Calculated properties

formula & symmetry & system & theory & remark & result \\
\hline
tetragonal CdSiN₂ & I-42d, no. 122 & pressurized to 5 GPa & DFT-r2SCAN & without LO-TO splitting & highest zone-center phonon frequency 946 cm⁻¹ \\
monoclinic Ca₁₁Fe₂N₁₀ & Cm, no. 8 & calculated at 300 K & DFT-r2SCAN & - & cubic forces at classical thermal displacements percent of harmonic 17; four phonon percent of heat carrying phonons scattering 6; tunnelling percent of conductivity 16 \\
CaIrGa3Al & Pmma & - & DFT-r2SCAN & - & mean interband ε2 from 800 to 2500 nm 18 \\
cubic CaPb₃ & Pm-3m, no. 221 & - & DFT-r2SCAN & metallic, and in good metals electrons carry most of the heat & electronic thermal conductivity by Wiedemann Franz at 300 K (PBEsol + spin-orbit coupling) 17 W/(m K); bulk over shear modulus 2.21; longitudinal sound speed 2.71 km/s; transverse sound speed 1.44 km/s; mean sound speed 1.61 km/s; Debye temperature 155 K; minimum lattice thermal conductivity 0.32 W/(m K) \\